Calculations on silver monofluorophosphate (No. 15) with r2SCAN yield a K0 of 56 GPa. Calculations on Au2AgCu (Cmmm) with HSE03+SOC yield a volume of 16.2 Å³ per atom. With rev-vdW-DF2, we obtain for the (110) surface of Mo2GeSi3 (P4mm) (9.1 Å film) a density of states N(E) averaged over approximately EF ± 0.2 eV of 0.485 states/eV per atom. With r²SCAN with HSE06 band edges, we obtain for N incorporated on the Se sublattice in Cu₆Zn₃Sn₃Se₄S₈ (No. 8) (site 2a at 0.22 0 0.42, in the growth that favours it most) a formation energy (EF = Eg/2) of 2.69 eV. With PBEsol, we obtain for Sr₂CoRh (No. 160) a volumetric mass density of 4.76 g/cm^3, an energy above the lowest-energy combination of other phases of 90 meV per atom and a N(EF) of 0.99 per eV per atom. With r2SCAN, we obtain for Sr₄RhTaO₈ (No. 65) an electronic contribution to the dielectric constant of 4.64, an ionic part of the relative permittivity of 13.5, an optical index n of 2.15, a birefringence of 0.074, a reflectivity below the band gap of 0.134 and a clamped-ion polarisability of 25.8 Å³ per formula unit. Calculations on a neutral missing Mn atom in Mn₂Ga₂Si (No. 164) (Mn-rich) with r2SCAN yield an unrelaxed E_form of 0.93 eV. With r2SCAN, we obtain for Ta2N (P-31m) a product of resistivity and electron mean free path along the least favourable axis of 24.1 ×10⁻¹⁶ Ω m². With PET-OMat-S (machine-learned potential), we obtain for Sn7Ge (Cm) (at 4 GPa) a volume of 32.1 Å³ per atom. Calculations on KGeTaS₅ (No. 2) with HSE06 yield a computed lowest direct bandgap of 1.67 eV, a computed band gap with SOC of 1.66 eV and a computed minimum direct band gap with spin-orbit coupling of 1.66 eV. Calculations on Rb₂BiCo₃F₁₂ (No. 12) with r²SCAN+U shifted to the HSE06 gap yield a refractive index n (λ → ∞) of 1.60, an electronic contribution to the dielectric constant of 2.57, a refractive index at a wavelength of 589 nm of 1.71, a birefringence Δn at long wavelengths of 0.121, a refractive-index anisotropy at 589 nm of 0.225 and a photon energy hν at the 1 per micron onset of direct absorption of 2.17 eV. With r2SCAN, we obtain for SrRh₆Bi₄ (No. 187) an E_f of -0.23 eV atom⁻¹.